anti-Ruddlesden-Popper Sr4Sb2O in I4/mmm was studied in r2SCAN + spin-orbit coupling, where its undoped Seebeck coefficient (a, 600 K) equals -344 μV/K, its undoped Seebeck coefficient (a, 900 K) equals -247 μV/K, its undoped Seebeck coefficient (c, 600 K) equals -136 μV/K and its undoped Seebeck coefficient (c, 900 K) equals -113 μV/K.